Calculated properties

| formula | symmetry | functional | cell volume per atom [Å^3/atom] |
|---|---|---|---|
| Y2ZnHg | Fm-3m | PBEsol | 23.4 |